{"compound": "YLa2O4Cl", "space_group": "#123", "method": "SOGGA", "unit cell volume (Z = 1) [Å³]": 139.9}
{"compound": "Si4C3Ge", "space_group": "Amm2", "method": "GGA-PBE", "cell volume (16 atoms) [Å³]": 204.5, "volume per atom [Å³]": 12.78}
{"compound": "ScSiGeTaO8", "space_group": "#119", "method": "SevenNet-0+D3(BJ) (machine-learned potential)", "volume of the conventional unit cell [Å³]": 262.8, "number of atoms in the cell": 24}
{"compound": "Li2AcBSe2S2", "space_group": "#42", "method": "r²SCAN", "unit cell volume [Å³]": 651.7, "number of formula units Z": 4}
{"compound": "LaY7Cr8Te8O48", "space_group": "P-1", "method": "r²SCAN+U", "cell volume V [Å³]": 894.2, "number of atoms in the cell": 72}
{"compound": "K2NaZnF6", "space_group": "I4/m", "method": "PET-MAD-S 1.6 (machine-learned potential)", "remark": "doubtful", "cell volume V (Z = 2) [Å³]": 278.3, "volume per atom [Å³]": 13.92}
{"compound": "FeC2N2SeS", "space_group": "Cm", "method": "vdW-DF2", "remark": "not the ground state; doubtful: the cell isn't fully relaxed", "unit cell volume (Z = 2) [Å³]": 258.9, "volume per atom [Å³]": 18.49}
{"compound": "Mg2RhAu", "space_group": "#123", "method": "r²SCAN+D3(BJ)-ATM", "cell volume [Å³]": 62.98, "number of atoms in the cell": 4, "volume per atom [Å³]": 15.74}
{"compound": "ScPd4Au", "space_group": "Cmmm", "method": "PET-OMAD-S (machine-learned potential)", "cell volume V (Z = 2) [Å³]": 185.4}
{"compound": "Mg2Os2P", "space_group": "#127", "method": "HSEsol", "unit cell volume (10 atoms) [Å³]": 156.8}
{"compound": "Mo3Se4Te2", "space_group": "#156", "method": "r²SCAN+D3(BJ)", "cell volume (9 atoms) [Å³]": 204.2}
{"compound": "In4AlP3As2", "space_group": "#8", "method": "GFN1-xTB (tight binding)", "volume of the conventional unit cell [Å³]": 512.2, "number of atoms in the cell": 20}
{"compound": "Pb2CoPO6", "space_group": "#225", "method": "LDA", "unit-cell volume [Å³]": 419.1, "number of atoms in the cell": 40}
{"compound": "BiRuO3", "space_group": "#161", "method": "GGA-PBE", "volume of the unit cell (hexagonal axes) [Å³]": 370.6, "number of atoms in the cell": 30}
{"compound": "rhodium sulfate", "space_group": "#148", "method": "r²SCAN", "cell volume V (hexagonal axes, Z = 6) [Å³]": 1269}
{"compound": "In3Ga2P3As2", "space_group": "#160", "method": "PET-OMat-S (machine-learned potential)", "unit cell volume (hexagonal axes) [Å³]": 762.1, "number of formula units Z": 3, "volume per atom [Å³]": 25.40}
{"compound": "HfTi3S3Se5", "space_group": "#156", "method": "LDA", "unit-cell volume [Å³]": 236.7, "number of atoms in the cell": 12}
{"compound": "AlGaSSe2", "space_group": "R3m", "method": "rVV10", "volume of the conventional unit cell (hexagonal axes, 15 atoms) [Å³]": 342.2}
{"compound": "BePtSe3", "space_group": "#194", "method": "r²SCAN+rVV10", "conventional cell volume (Z = 2) [Å³]": 215.9}
{"compound": "ScNi4Cd", "space_group": "#216", "method": "r²SCAN", "volume of the unit cell (24 atoms) [Å³]": 316.6}
{"compound": "AgFe2SbTe4", "space_group": "I-42m", "method": "HSE", "remark": "not the ground state", "unit cell volume (Z = 2) [Å³]": 535.7}
{"compound": "ScHfB4", "space_group": "#191", "method": "r²SCAN", "unit cell volume (6 atoms) [Å³]": 59.76}
{"compound": "PbIrF6", "space_group": "R-3", "method": "SevenNet-l3i5 (machine-learned potential)", "cell volume V (hexagonal axes) [Å³]": 441.4, "number of formula units Z": 3}
{"compound": "MgLa2SnO6", "space_group": "#148", "method": "r²SCAN+D3(BJ)-ATM", "unit cell volume (hexagonal axes, Z = 3) [Å³]": 383.9, "volume per atom [Å³]": 12.80}
{"compound": "Y2CdH2", "space_group": "#139", "method": "GGA-PBEsol", "conventional cell volume [Å³]": 167.4, "number of atoms in the cell": 10}
{"compound": "cobalt metaphosphate", "space_group": "#162", "method": "HSE", "remark": "not the ground state", "unit cell volume [Å³]": 77.80, "number of formula units Z": 1, "volume per atom [Å³]": 8.644}
{"compound": "MgHg3S3Se", "space_group": "#6", "method": "PET-MAD-S 1.6 (machine-learned potential)", "volume of the conventional unit cell [Å³]": 209.1, "number of atoms in the cell": 8}
{"compound": "SrCaNiGa", "space_group": "#160", "method": "r²SCAN+rVV10", "volume of the unit cell (hexagonal axes) [Å³]": 348.1, "number of formula units Z": 3}
{"compound": "CrReO4", "space_group": "P-43m", "method": "AM05", "unit cell volume (Z = 1) [Å³]": 82.34}
{"compound": "Mo3WPt8", "space_group": "#12", "method": "PET-OMAD-S (machine-learned potential)", "volume of the unit cell [Å³]": 357.3, "number of formula units Z": 2, "volume per atom [Å³]": 14.89}
{"compound": "TlCrSe2", "space_group": "#166", "method": "r²SCAN+rVV10", "conventional cell volume (hexagonal axes) [Å³]": 277.4, "number of atoms in the cell": 12, "volume per atom [Å³]": 23.12}
{"compound": "InGa2Al3As6", "space_group": "#156", "method": "GGA-PBEsol", "unit cell volume (Z = 1) [Å³]": 283.3}